{"compound": "hexagonal beryllium oxide (10-10) on a tetragonal silver indium sulfide (110) substrate", "method": "r2SCAN+rVV10 with HSE06 band edges", "valence-band edge of the film above that of the substrate [eV]": -2.90, "conduction-band edge of the film above that of the substrate [eV]": 5.24}
{"compound": "cubic Ta6IrSb", "space_group": "Pm-3", "method": "r2SCAN", "D(EF) [per eV per atom]": 0.74}
{"compound": "cubic Zn4P6N12S", "space_group": "I-43m", "system": "S-on-Zn antisite defect (S_Zn)", "method": "r2SCAN with HSE06 band edges", "zero-phonon line for hole capture in charge state -2 [eV]": 2.92, "Franck–Condon relaxation energy on hole trapping by the -2 charge state [eV]": 0.60, "⟨ħω⟩ (h⁺ capture, initial q = -2) [meV]": 54, "lower bound on the Huang–Rhys factor S for hole capture in charge state -2": 11.0, "classical hole capture barrier (q = -2) [eV]": 2.24, "free-to-bound emission peak (radiative hole capture, initial q = -2) [eV]": 2.32}
{"compound": "MoPt2", "system": "(001)-cut slab, about 12 Å thick, with Pd for the outermost Pt", "method": "PBEsol", "mean nearest-neighbor separation [Å]": 2.696, "out-of-plane distance between the outermost atoms [Å]": 10.89, "first-neighbor distance from a substitutional site to the film's host atoms [Å]": 2.671}
{"compound": "Hf3TiBi2As2", "space_group": "P3m1", "method": "r2SCAN+SOC", "theoretical VBM–CBM gap [eV]": 0.00}
{"compound": "orthorhombic Ta5Rh", "space_group": "Cmmm", "system": "+2% uniaxial strain along [100]", "method": "r2SCAN", "average volume per atom [A^3/atom]": 17.3}
{"compound": "half-Heusler LuPdSb", "method": "r2SCAN", "mass density [g/cc]": 9.83, "energy relative to competing phases [meV/atom]": -168, "cohesive energy [eV atom⁻¹]": 4.83}
{"compound": "triclinic FrVS3", "space_group": "P-1", "method": "r2SCAN+rVV10", "mean net atomic charge of Fr from Bader analysis [e]": 0.84, "mean net atomic charge of V from Bader analysis [e]": 1.57, "mean net atomic charge of S from Bader analysis [e]": -0.80}
{"compound": "Ce3PbSn6", "space_group": "Cmmm", "method": "r2SCAN", "density of states at the Fermi level with spin-orbit coupling [per eV per atom]": 0.66}
{"compound": "a-Zr0.6Hf0.4O2 in contact with 4H-SiC", "method": "r2SCAN with hybrid band edges", "remark": "a learned potential made the glass; this method failed a lab check: barrier for electrons", "conduction band offset (CBO, the insulator relative to the semiconductor) [eV]": 0.509}
{"compound": "cubic Y3LuAl4", "space_group": "Im-3m", "method": "PET-OMat-S (machine-learned potential)", "average volume per atom [A^3/atom]": 22.9}
{"compound": "rhombohedral CaPd4Zn2In", "space_group": "R-3m", "method": "r2SCAN", "D(EF) [per eV per atom]": 0.42}